Computed values

- Y6As2SbBi3 [C2/m]: r2SCAN unit cell volume 693.3 Å³, number of formula units Z 2, volume per atom 28.89 Å³
- GeSi3 [Cmcm]: WC unit cell volume 331.8 Å³, number of formula units Z 4, volume per atom 20.74 Å³
- CoGeNb [Pnma]: r2SCAN unit cell volume 167.0 Å³, number of formula units Z 4, volume per atom 13.92 Å³
- KNbO3 [R-3]: r2SCAN unit cell volume (hexagonal axes) 456.0 Å³, number of formula units Z 6, volume per atom 15.20 Å³
- Br3CaIn [R3m]: PET-OMAD-S (machine-learned potential) unit cell volume (hexagonal axes, Z = 3) 543.9 Å³
- Li2AgLuCl6 [C2]: r2SCAN unit cell volume 454.4 Å³, number of formula units Z 2
- InS2Tl-II: PBEsol unit cell volume (hexagonal axes) 279.6 Å³, number of formula units Z 3
- LaAuGa3 [I4mm]: LAK unit cell volume 213.9 Å³, number of formula units Z 2
- H2O2Sr [Pnma]: BLYP unit cell volume (Z = 4) 258.2 Å³
- YNb3Al8 [R3m]: LDA unit cell volume (hexagonal axes) 586.6 Å³, number of atoms in the cell 36, volume per atom 16.29 Å³
- PbCdSn2Te4 [C2/m]: PET-OMat-S (machine-learned potential) unit cell volume 520.3 Å³, number of formula units Z 2, volume per atom 32.52 Å³
- CsRbBiTlCl6 [F-43m]: rev-vdW-DF2 unit cell volume (Z = 4) 1494 Å³